Within r2SCAN, tetragonal MgSc2La5 (I4mm) is found to have a states at the Fermi level of 0.93 per eV per atom. orthorhombic Sn2YSe4 (Cmcm) was studied in r2SCAN+rVV10, where its states at the Fermi level equals 0.35 per eV per atom. monoclinic PuAg2K3Br9 (C2/m) was studied in r2SCAN+U, where its states at the Fermi level equals 0.39 per eV per atom. monoclinic BiCoLa3 (Pm) was studied in r2SCAN+rVV10, where its states at the Fermi level equals 0.60 per eV per atom. orthorhombic ZnAu2Zr (Pmmn) was studied in r2SCAN, where its states at the Fermi level equals 0.38 per eV per atom. Within r2SCAN, tetragonal Tc3U2Si5 (P4/mnc) is found to have a states at the Fermi level of 0.69 per eV per atom. tetragonal Ni4CBi2 (I4/mmm) was studied in r2SCAN, where its states at the Fermi level equals 0.47 per eV per atom. Within r2SCAN, tetragonal Ni7GeP2 (I4/mmm) is found to have a states at the Fermi level of 0.54 per eV per atom. Within r2SCAN, rhombohedral Ir3FeBa2O12 (R-3m) is found to have a states at the Fermi level of 0.23 per eV per atom. Within r2SCAN, MnAuSn2 (P-3m1) is found to have a states at the Fermi level of 0.36 per eV per atom. orthorhombic GaPdNi (Pnma) was studied in r2SCAN, where its states at the Fermi level equals 0.51 per eV per atom. Within r2SCAN, tetragonal Pt5MnMg4 (P4/mmm) is found to have a states at the Fermi level of 0.22 per eV per atom.